Computed values

Calculations on Ge1 Si21 Sn2 [Cmm2, #35] with PET-MAD-S 1.6 (machine-learned potential) yield a volume of the conventional unit cell (48 atoms) of 1082 Å³ and a volume per atom of 22.55 Å³.
With r²SCAN, we obtain for Ba1 O4 [P42/mnm, #136] a unit cell volume (10 atoms) of 167.3 Å³.